- As3Ca3Ga [Pnma]: r²SCAN energy of formation -1.2 eV per atom
- tetragonal CuO2Sr, uniaxial strain ε = +1.5% along [100]: HSE lowest optical phonon at the zone centre (negative if imaginary) 147.9 cm⁻¹
- Cu2MgSSiTe3 [Cm]: r2SCAN+rVV10 and r2SCAN strongest Raman line 231 cm-1, strongest Raman line percent of area 30, strongest Raman line efficiency 5800 ×10⁻⁹ per cm per sr, total Raman efficiency 19000 ×10⁻⁹ per cm per sr, mean electronic permittivity 8.49
- I6KLaNa2 [R3], under biaxial strain of +1.5% in the (0001) plane, other dimensions fixed: GGA-PBEsol lowest optical phonon at the zone centre (negative if imaginary) 27.30 cm⁻¹, mean electronic relative permittivity 3.467, long-wavelength refractive index (mean over directions) 1.862, birefringence (extraordinary less ordinary index) 0.006